Calculated properties

Within r²SCAN, CdAl4As4S [Imm2] is found to have a cell volume V (20 atoms) of 463.6 Å³ and a volume per atom of 23.18 Å³.

Ti12NiZn3 [#123] was studied in r²SCAN, where its cell volume V equals 253.3 Å³, its number of atoms in the cell equals 16 and its volume per atom equals 15.83 Å³.

Within AM05, La3Cd [Pm-3m] is found to have a cell volume V of 123.4 Å³, a number of atoms in the cell of 4 and a volume per atom of 30.84 Å³.

Within r2SCAN-L, BaSrCaAg3O6 [#8] is found to have a cell volume V (24 atoms) of 365.1 Å³ and a volume per atom of 15.21 Å³.